boron nitride (110) [F-43m] grown on molybdenum diselenide (0001) [P63/mmc] was studied in r2SCAN+rVV10 with HSE06 band edges, where its valence band offset of the film with respect to the substrate equals -2.66 eV and its conduction band offset of the film with respect to the substrate equals 1.74 eV. Within r2SCAN+rVV10, silica(10-10) [P3221]/ZnPdF6(01-12) [R-3] is found to have a minimum distance across the interface d_min of 1.60 Å. Ti4CuC3 [P63/mmc] was studied in r²SCAN, where its L* equals 75, its CIELAB a* (+ red, − green) equals 2, its color parameter b* equals 1 and its CIELAB chroma C* equals 2. tetragonal Sc3AuZn2 [P4/mmm] was studied in r²SCAN, where its L* equals 73, its CIELAB a* (+ red, − green) equals 1, its color parameter b* equals 6 and its CIELAB chroma C* equals 6.